DFT results

compound & symmetry & system & theory & result \\
\hline
Hf2TaNb3N6 & P3m1, no. 156 & Hf-site Ti (TiHf) (site 1 of 2), 1 in 8 & r2SCAN+rVV10 & energy of substitution -0.16 eV \\
Pt5Ga3 on CdS(10-10) & - & - & r2SCAN & areal energy density of the interface 0.76 J m-2 \\
pyrite-type nickel diarsenide & - & hole carriers & HSE06 with spin–orbit coupling & thermopower at 900 K for a doping level of 1e+18 cm⁻³ 53 μV/K; thermopower at 900 K for a doping level of 1e+19 cm⁻³ 53 μV/K; thermopower at 900 K for a doping level of 1e+20 cm⁻³ 55 μV/K; thermopower at 900 K for a doping level of 1e+21 cm⁻³ 61 μV/K \\
NiCu4Al5 & C2/m, no. 12 & - & r2SCAN & mean atoms-in-molecules (AIM) charge on Ni -1.91 e; mean atoms-in-molecules (AIM) charge on Cu -1.45 e; mean atoms-in-molecules (AIM) charge on Al 1.54 e \\
GaAl6Sb7 & R3m, no. 160 & - & HSE06 & computed largest eigenvalue gap in the neighborhood of the Fermi level 1.385 eV; computed E_LUMO − E_HOMO 1.385 eV \\
Sc6SbTe2 & Pnma, no. 62 & - & r2SCAN & C44 53.4 GPa; C55 42.8 GPa; C66 60.2 GPa \\
niobium oxide diiodide & C2, no. 5 & - & r2SCAN+rVV10 shifted to the HSE06 gap & index of refraction for 589 nm light polarized perpendicular to the bc-plane 2.80; n (E ∥ b, λ = 589 nm) 2.83; real part of the refractive index for E ∥ c at 589 nm 3.36 \\
La2WN3 (110) & Immm, no. 71 & - & r2SCAN & surface energy 1.19 J m-2 \\